Simulation summary

Calculations on Ba2Cu2Te2S (C2/m) with r2SCAN and r2SCAN+rVV10 yield a maximum polar LO phonon wavenumber of 278 cm⁻¹.
Calculations on CsAg2OsBr8 (P-1) with r2SCAN+rVV10 yield a calculated band gap with SOC of 0.00 eV.
Calculations on rhombohedral Nb₂V₃Fe (R3̄m) (+3% isotropic strain within the (0001) plane) with SevenNet-l3i5 (machine-learned potential) yield a lowest zone-center optical phonon frequency (negative if imaginary) of 107.9 cm⁻¹.
Calculations on monoclinic CsCu₂NiBr₈ (C2/m) with r2SCAN+U+rVV10 yield a formation energy from the elements of -0.61 eV per atom.
With DFT (r2SCAN), we obtain for Mg2Rh3Ga (P4/mmm) a formation energy from the elements of -0.63 eV per atom.
Calculations on rhombohedral KErS₂ (R3̄m) with r2SCAN+rVV10 yield an energy separation ΔE to the next valence band of 0.00 eV.
Calculations on LaCuGaAl (R3m) with DFT (r2SCAN) yield a 5d orbital population per La atom (occupied states) of 2.1, a centroid of the occupied La 5d PDOS (EF = 0) of -1.62 eV, a 4f orbital population per La atom (occupied states) of 0.1, a centroid of the occupied La 4f PDOS (EF = 0) of -1.24 eV, a 3d orbital population per Cu atom (occupied states) of 9.7 and a centroid of the occupied Cu 3d PDOS (EF = 0) of -3.44 eV.
With DFT (r2SCAN), we obtain for tetragonal Ti₃MoCo₂ (P4/mmm) a Fermi-level density of states of 0.70 per eV per atom.
With BEEF-vdW, we obtain for orthorhombic ordered Ga₀.₂₅Al₀.₇₅P₀.₇₅As₀.₂₅ (Pmm2) a volume of 21.6 Å^3/atom.
With DFT (r2SCAN), we obtain for orthorhombic perovskite strontium hafnate (Pnma) a Fröhlich α for holes of 8.4 and a Fröhlich coupling constant αe of 2.6.
With DFT (r2SCAN), we obtain for monoclinic ordered W₀.₇₅Mo₀.₂₅Ge₀.₅Si₁.₅ (Pm) a min. Mo–1NN distance of 2.598 Å and a longest Mo–X distance (X = first-shell neighbor) of 2.678 Å.
With DFT (r2SCAN), we obtain for cubic VMnRuAl (F4̄3m) an absorption cross section per unit volume of a small sphere in water from 400 to 700 nm of 8.7 μm²/μm³ and an absorption cross section per unit volume of a small sphere in water from 700 to 1350 nm of 3.2 μm²/μm³.
With DFT (r2SCAN), we obtain for trigonal ZrCo₃Ga₂ (P3̄m1) a maximum sphere-projected spin moment of 1.21 μB.
With r2SCAN+rVV10, we obtain for orthorhombic RbTlAg₂Cl₄ (I222) a me*[010] of 1.0 mₑ, an electron effective mass me* along the a direction of 1.1 mₑ and a c-axis electron effective mass of 1.1 mₑ.
Calculations on an Yᵢ center in M-yttrium tantalate with r2SCAN with HSE06 band edges yield a number of singly occupied orbitals in the -3 charge state of 0.00.
Calculations on orthorhombic Pd₅PtAl₂ (Pbam) with DFT (r2SCAN) yield a volume of 14.5 Å^3/atom.